Simulation summary

[OFR2] SrPbAlNbO₆ [F4̄3m]: me* = 1.06 m_e
[r2SCAN+rVV10] MgTe [Cmcm]: me* = 0.46 m_e
[r2SCAN+rVV10] Li₃SmTb₂Te₆ [C2/m]: me* = 0.39 m_e
[DFT (r2SCAN)] BaLa₂O₄ [C2/c]: me* = 0.59 m_e
[DFT (r2SCAN)] Bi₂CuTaO₆ [P2₁/c]: me* = 0.59 m_e
[r2SCAN+rVV10] Na3I2Br [Immm]: me* = 0.30 m_e
[DFT (r2SCAN)] Cs3HS2O8 [C2/m]: me* = 0.49 m_e
[DFT (r2SCAN)] MgTiO₃ [R32]: me* = 1.93 m_e
[DFT (r2SCAN)] Na₂HgSnS₄ [I4̄]: me* = 0.31 m_e
[TASK] As₄SeS₃Br₄ [Cm]: me* = 0.58 m_e
[DFT (r2SCAN)] SrY2GeN4 [Cmcm]: me* = 0.43 m_e
[rMS-RPBEl] Cs₂PoBr₂Cl₄ [I4/mmm]: me* = 1.12 m_e